{"formula": "ordered Mg₀.₅Cd₀.₅Se₀.₅S₀.₅", "sg": "Cc, monoclinic", "xc": "DFT (r2SCAN)", "static permittivity": 7.9}
{"formula": "Ni1 Zn3", "sg": "Pm3̄m, cubic", "xc": "DFT (r2SCAN)", "mean Bader charge (Ni) [e]": -0.29, "mean Bader charge (Zn) [e]": 0.10}